First-principles data

Nb6CN2 (space group P-31m, #162) by PBEsol => volume of the conventional unit cell (9 atoms) 120.4 Å³
ScInO3 (space group Pmn21, #31) by vdW-DF2 => unit-cell volume (20 atoms) 251.2 Å³, volume per atom 12.56 Å³
Ba2Y2LiAg3 (space group I4mm) by SCAN+rVV10 (remark: doubtful: the cell isn't fully relaxed) => cell volume V 449.4 Å³, number of formula units Z 2
BaPd2S4 (space group P21/m) by r2SCAN => cell volume (Z = 2) 327.5 Å³
Ca5In2Sb6 (space group Pbam) by r2SCAN+rVV10 => unit cell volume (Z = 2) 785.2 Å³
Ba2BiTaO6 (space group Fm-3m, #225) by r2SCAN => volume of the conventional unit cell 639.6 Å³, number of formula units Z 4, volume per atom 15.99 Å³
W2Si3Ge (space group Amm2) by PET-MAD-S 1.6 (machine-learned potential) => unit cell volume 165.1 Å³, number of atoms in the cell 12
YAgSi (space group P-6m2, #187) by AM05 => unit cell volume 58.58 Å³, number of formula units Z 1
CaAg (space group Cmcm, #63) by PET-MAD-S 1.6 (machine-learned potential) => cell volume V 214.3 Å³, number of formula units Z 4
SrCoNi4 (space group P-6m2, #187) by r2SCAN => cell volume (Z = 1) 86.03 Å³
MoSi2-type OsAl2 by revTPSS => cell volume 82.56 Å³, number of formula units Z 2, volume per atom 13.76 Å³
cubic BaMoO3 by PET-OMat-S (machine-learned potential) => conventional cell volume (5 atoms) 70.76 Å³, volume per atom 14.15 Å³
W10CuAg (space group Immm, #71) by r2SCAN => cell volume V 379.7 Å³, number of formula units Z 2
Mg2Ga2SeS4 (space group P-3m1, #164) by HSE06+D3 => unit-cell volume 178.9 Å³, number of atoms in the cell 9
Li2Sb2O3Te3 (space group R3) by PET-OMat-S (machine-learned potential) => unit cell volume (hexagonal axes, Z = 3) 646.4 Å³, volume per atom 21.55 Å³
α-PbO2-type germanium dioxide (space group Pbcn, #60) by SevenNet-0 (machine-learned potential) => unit cell volume 114.2 Å³, number of atoms in the cell 12
FePt3B2 (space group Fmm2, #42) by HSE06 => unit cell volume (Z = 4) 283.9 Å³
Tl2AgTiF6 (space group Fm-3m, #225) by PBE => unit-cell volume 743.1 Å³, number of formula units Z 4
sodium (space group P63/mmc, #194) by r2SCAN => cell volume 75.45 Å³, number of atoms in the cell 2
AlInAu2Sb4 (space group P222, #16) by PET-OMat-S (machine-learned potential) => cell volume (8 atoms) 197.3 Å³
Cd4LaY (space group F-43m, #216) by PET-OMAD-S (machine-learned potential) => conventional cell volume 574.1 Å³, number of atoms in the cell 24
Os6AlSi (space group P4/mmm) by PBEsol => unit cell volume 110.6 Å³, number of formula units Z 1
Ca2BiNbO6 (space group C2/m, #12) by LDA => unit cell volume 270.2 Å³, number of atoms in the cell 20
SiGeS4 (space group P21, #4) by LDA => conventional cell volume 262.3 Å³, number of atoms in the cell 12, volume per atom 21.86 Å³